r2SCAN run on Sc2Rh5SnSi2 [P4/mbm] finished: cell volume = 311.6 Å³, number of atoms in the cell = 20
PBE+D3(BJ) run on 1T-SnSe2 finished: cell volume = 76.56 Å³, number of formula units Z = 1
MACE-MPA-0 (machine-learned potential) run on EuLaZn3In [P3m1] finished: unit cell volume (Z = 1) = 146.8 Å³
r2SCAN run on Mg2CoH5 [C2/m] finished: volume of the conventional unit cell (32 atoms) = 255.7 Å³
HSE06 run on MgCd3Te4 [P3m1] finished: unit cell volume = 279.8 Å³, number of formula units Z = 1
PBE run on InGaN2 [P-4m2] finished: volume of the conventional unit cell (4 atoms) = 55.32 Å³
r2SCAN+rVV10 run on Cs4CoO2Te [Immm] finished: volume of the unit cell (32 atoms) = 1499 Å³
SevenNet-l3i5 (machine-learned potential) run on RbLiGeF6 [P312] finished: cell volume V (Z = 1) = 145.8 Å³
r2SCAN run on NaAlSi [P4/nmm] finished: unit cell volume = 123.6 Å³, number of atoms in the cell = 6
HSE06+D3 run on NbSCl [Pnnm] finished: volume of the conventional unit cell (Z = 4) = 219.4 Å³
PET-MAD-S 1.6 (machine-learned potential) run on MgZnSeS [P1] finished: unit cell volume = 178.4 Å³, number of atoms in the cell = 8
Stillinger-Weber (force field) run on Hg5S3Se2 [Cm] finished: conventional cell volume = 525.6 Å³, number of formula units Z = 2
PBEsol run on RuNiCuAl3 [Amm2] finished: unit cell volume (12 atoms) = 152.1 Å³
PBE+D3(BJ) run on AlBNP [R3m] finished: unit cell volume (hexagonal axes, Z = 3) = 136.5 Å³
r2SCAN+rVV10 run on NaBi3O4Cl2 [Amm2] finished: cell volume (Z = 2) = 362.0 Å³, volume per atom = 18.10 Å³
r2SCAN run on Mg4Te5O3 [R3] finished: unit cell volume (hexagonal axes, 36 atoms) = 736.4 Å³
r2SCAN run on TaNbO5 [Pm] finished: volume of the conventional unit cell (Z = 1) = 96.86 Å³, volume per atom = 13.84 Å³
HSE06 run on Ti2CoRuSi2 [R3m] finished: unit cell volume (hexagonal axes) = 274.3 Å³, number of formula units Z = 3
SevenNet-l3i5 (machine-learned potential) run on InAlPAs [R3m] finished: volume of the unit cell (hexagonal axes) = 296.6 Å³, number of formula units Z = 3
rev-vdW-DF2 run on Ge2Y2Te5 [P-3m1] finished: cell volume (Z = 1) = 278.1 Å³
HSE06 run on Mg4STe3 [Pmn21] finished: unit cell volume = 489.4 Å³, number of formula units Z = 2
PBE+U run on Rb2Cu3VF10 [C2/m] finished: volume of the unit cell = 500.5 Å³, number of formula units Z = 2
PBEsol+D3(BJ)-ATM run on Sc3Au2Ga4 [C2/m] finished: unit-cell volume = 307.7 Å³, number of formula units Z = 2
r2SCAN run on Sc2MgHfAs4 [P2/m] finished: volume of the conventional unit cell (8 atoms) = 163.5 Å³, volume per atom = 20.44 Å³